* VZnN2 (I-42d, no. 122): r²SCAN volume of the conventional unit cell (Z = 4) 182.6 Å³, volume per atom 11.41 Å³
* Ag2Cl3 (R-3c, no. 167): SevenNet-l3i5 (machine-learned potential) volume of the conventional unit cell (hexagonal axes) 719.4 Å³, number of formula units Z 6
* Al2GaHf (I4/mmm, no. 139): HSE volume of the conventional unit cell (8 atoms) 137.5 Å³
* Cs8Pb7HgBr24 (P-1): r2SCAN+rVV10 volume of the conventional unit cell (Z = 1) 1542 Å³, volume per atom 38.55 Å³
* rutile-type TaO2: GGA-PBEsol volume of the conventional unit cell 70.07 Å³, number of formula units Z 2
* Ag2In2STeSe2 (C2): PET-OMat-S (machine-learned potential) volume of the conventional unit cell 469.7 Å³, number of atoms in the cell 16
* Ir6Ge (I4/mmm, no. 139): r²SCAN volume of the conventional unit cell 212.2 Å³, number of atoms in the cell 14
* Tl2BiU3O12 (R-3m): r²SCAN volume of the conventional unit cell (hexagonal axes, Z = 3) 1078 Å³, volume per atom 19.97 Å³
* Bi4Pd4Zr3 (I-42m, no. 121): r²SCAN volume of the conventional unit cell (Z = 2) 534.5 Å³
* ZrCrGe (I4/mmm): r2SCAN+rVV10 (remark: doubtful: the cells may be in different spin or electronic states, so their differences needn't come from the stated change) volume of the conventional unit cell (Z = 4) 193.6 Å³
* SiO2 (R32, no. 155): non-SCC DFTB (tight binding) volume of the conventional unit cell (hexagonal axes, Z = 9) 408.3 Å³, volume per atom 15.12 Å³
* NiFeB2 (Imma, no. 74): GGA-PBEsol volume of the conventional unit cell (Z = 4) 124.1 Å³
* AuFe2C (C2/m, no. 12): GGA-PBEsol volume of the conventional unit cell (8 atoms) 89.27 Å³
* Au2AgTeSe3I (Cm, no. 8): r2SCAN+SOC volume of the conventional unit cell 467.4 Å³, number of atoms in the cell 16, volume per atom 29.21 Å³
* NbN (Fm-3m): r²SCAN volume of the conventional unit cell 85.81 Å³, number of atoms in the cell 8
* Co15CrTiLa2 (R3m, no. 160): GGA-PBE volume of the conventional unit cell (hexagonal axes, Z = 3) 757.5 Å³, volume per atom 13.29 Å³